Computed values

orthorhombic La2CuAsS5 (Ima2) / HISS / conventional cell volume 762.4 Å³ / number of atoms in the cell 36
monoclinic Zn5O4 (Pc) / r2SCAN meta-GGA / conventional cell volume (72 atoms) 878.4 Å³ / volume per atom 12.20 Å³
triclinic Ag2AlGaSTe3 (P1) / PET-OMAD-S (machine-learned potential) / conventional cell volume 218.9 Å³ / number of formula units Z 1
tetragonal Cu2ZnGeTe4 (I-42m) / HSEsol / conventional cell volume (Z = 2) 423.9 Å³ / volume per atom 26.49 Å³